DFT results

crystal & space group & theory & energy above the hull (EAH) [meV atom⁻¹] & cohesive energy [eV per atom] & D(E$_F$) [per eV per atom] & bare Sommerfeld coefficient [mJ/(mol K²)] & mass density [g/cm^3] & formation energy with SOC [eV per atom] \\
\hline
hexagonal Y$_3$RhIr$_2$Sn$_3$ & P-62m & DFT-r2SCAN & 0.0 & 5.58 & 0.50 & 10.62 & 9.77 & -0.922 \\